Computed values

* orthorhombic Sn2TeS in Pmc21, no. 26: r2SCAN+rVV10 electron density of states mass 0.27 m_e, effective density of conduction states at 300 K 3.5e+18 per cm³, distance to the next conduction band 0.29 eV, hole mass 0.22 m_e, hole density of states mass 0.27 m_e, effective density of valence states at 300 K 3.6e+18 per cm³
* NpVF6 in Fm-3m: r2SCAN+U electron density of states mass 30 m_e, effective density of conduction states at 300 K 4e+21 per cm³, distance to the next conduction band of its spin 0.01 eV, distance to the conduction bottom of the other spin 0.33 eV, hole mass 21 m_e, hole density of states mass 26 m_e
* orthorhombic SrTaO2N in C2221, no. 20: r²SCAN electron density of states mass 1.5 m_e, effective density of conduction states at 300 K 4.8e+19 per cm³, distance to the next conduction band 0.01 eV, hole mass 1.2 m_e, hole density of states mass 3.2 m_e, effective density of valence states at 300 K 1.4e+20 per cm³
* orthorhombic Ba6SnGe2 in Immm, no. 71: r²SCAN electron density of states mass 1.2 m_e, effective density of conduction states at 300 K 3.4e+19 per cm³, distance to the next conduction band of its spin 0.02 eV, hole mass 0.65 m_e, hole density of states mass 1.9 m_e, effective density of valence states at 300 K 6.7e+19 per cm³
* cubic NaBa4Sb3O12 in Im-3m, no. 229: r²SCAN electron density of states mass 0.37 m_e, effective density of conduction states at 300 K 5.7e+18 per cm³, distance to the next conduction band 2.94 eV, hole mass 2.3 m_e, hole density of states mass 6.7 m_e, effective density of valence states at 300 K 4.3e+20 per cm³
* triclinic C12H14CoN4O6 in P-1, no. 2: r2SCAN+rVV10 electron density of states mass 1.7 m_e, effective density of conduction states at 300 K 5.7e+19 per cm³, distance to the next conduction band of its spin 0.12 eV, distance to the conduction bottom of the other spin 0.01 eV, hole density of states mass 14 m_e, effective density of valence states at 300 K 1.3e+21 per cm³
* trigonal ZnTiN2 in P3m1, no. 156: r²SCAN electron density of states mass 4.8 m_e, effective density of conduction states at 300 K 2.7e+20 per cm³, distance to the next conduction band 1.18 eV, hole mass 0.51 m_e, hole density of states mass 1.0 m_e, effective density of valence states at 300 K 2.7e+19 per cm³
* monoclinic MgCoP4O12 in C2/c, no. 15: r2SCAN+U electron density of states mass 27 m_e, effective density of conduction states at 300 K 3.5e+21 per cm³, distance to the next conduction band of its spin 1.07 eV, hole density of states mass 16 m_e, effective density of valence states at 300 K 1.7e+21 per cm³, distance to the next valence band of its spin 0.26 eV